Computed values

- ramsdellite-type TiO2, +1.2% [001] uniaxial strain: HSE06 longest distance from Ti to its first shell of neighbours 2.069 Å, mean transverse strain -0.312 %